DFT results

[DFT (PBEsol)] SrPd2As2 (strontium palladium arsenide) (space group I4/mmm, no. 139), (100)-oriented surface, 6.5 Å film: WF = 3.92 eV
[DFT (PBE)] Y-Au-Pb compound YAuPb (space group F-43m, no. 216), (110)-oriented surface, 7.1 Å film: WF = 4.04 eV